- C15 Rh$_2$Y: PBE density of states N(E) averaged over approximately E$_F$ ± 0.2 eV 0.554 states/eV per atom
- Al$_2$SrSi$_2$ (space group No. 164): PBE density of states N(E) averaged over approximately E$_F$ ± 0.2 eV 0.132 states/eV per atom
- NbTaC$_2$ (space group No. 187): WC density of states N(E) averaged over approximately E$_F$ ± 0.2 eV 0.812 states/eV per atom, mean Fermi velocity ⟨v$_F$⟩ 3.572 10⁵ m/s
- TaTiC$_2$ (space group No. 123), on the lattice of ZrTaC2: LDA density of states N(E) averaged over approximately E$_F$ ± 0.2 eV 0.329 states/eV per atom, mean Fermi velocity ⟨v$_F$⟩ 6.316 10⁵ m/s
- TaHfC (space group No. 156): LDA density of states N(E) averaged over approximately E$_F$ ± 0.2 eV 0.924 states/eV per atom, mean Fermi velocity ⟨v$_F$⟩ 3.055 10⁵ m/s
- ThCr2Si2-type Rh$_2$BaAs$_2$: PBEsol density of states N(E) averaged over approximately E$_F$ ± 0.2 eV 0.650 states/eV per atom
- AlAg (space group No. 164): LDA (remark: doubtful) density of states N(E) averaged over approximately E$_F$ ± 0.2 eV 0.249 states/eV per atom
- Ga$_3$Pt$_2$ (space group No. 164): PBE density of states N(E) averaged over approximately E$_F$ ± 0.2 eV 0.235 states/eV per atom